First-principles data

Na3BaSr2BiAs2 (Amm2, orthorhombic) by r2SCAN+rVV10 => cell volume V (Z = 2) 532.6 Å³
MgZn5Se3Te3 (P3m1, trigonal) by PBE+U => cell volume 320.4 Å³, number of formula units Z 1
TiNb2N3 (P-6m2, hexagonal) by DFT-PBEsol => volume of the unit cell 61.70 Å³, number of formula units Z 1
Ba2SnO4 (I4/mmm, tetragonal) by rigid-ion Morse (force field) => unit cell volume (Z = 2) 229.1 Å³
InGaS2 (P3m1) by r2SCAN+D3(BJ) => unit cell volume 190.4 Å³, number of atoms in the cell 8, volume per atom 23.80 Å³
ScGaO3 (P6_3/mmc, hexagonal) by DFT (LDA) => unit-cell volume 108.6 Å³, number of formula units Z 2, volume per atom 10.86 Å³
Ru2Ag3As5 (P2_1/c, monoclinic) by r2SCAN+rVV10 => conventional cell volume (80 atoms) 1398 Å³, volume per atom 17.48 Å³
InB4N5 (Cm, monoclinic) by PET-OMat-S (machine-learned potential) => volume of the conventional unit cell (20 atoms) 149.2 Å³